Computed values

When In2LuAlSe6 (R3, No. 146) is calculated with MACE-MPA-0+D3(BJ) (machine-learned potential), the cell volume V (hexagonal axes) is 723.7 Å³ and the number of formula units Z is 3.
When RbGeBrCl2 (Pna21, No. 33) is calculated with DFT (r2SCAN), the volume of the conventional unit cell is 644.2 Å³ and the number of atoms in the cell is 20.
When Hf2Ni7 (C2/m, No. 12) is calculated with DFT (r2SCAN), the volume of the conventional unit cell (Z = 2) is 223.7 Å³ and the volume per atom is 12.43 Å³.
When Ga2Sn4BiAs (Aem2) is calculated with DFT (PBEsol), the unit cell volume (Z = 4) is 996.7 Å³.